First-principles data

We ran r2SCAN+rVV10 on a (010)-oriented surface of magnesium indium tin nitride MgIn2SnN4 (Pmn2_1, no. 31) and found that its surface energy σ is 1.69 J/m^2.